Calculated properties

Task: estimate the r²SCAN result for the (010) surface of NiAuF (Cmc21) (ending in half a plane of Ni over F).
Answer: work function Φ 6.46 eV

Task: estimate the r²SCAN result for a (21$\bar{3}$0) slab of Ti$_{5}$Si$_{3}$C (#193).
Answer: work function Φ 4.62 eV

Q: What does r²SCAN give for a (21$\bar{3}$1) slab of Lu$_{2}$Rh$_{3}$Ge (#166)?
A: The work function Φ is 3.52 eV.

Q: What does r²SCAN give for a (103) slab of LaNi$_{2}$SbAs (#129) (non-spin-polarized)?
A: The work function Φ is 3.99 eV.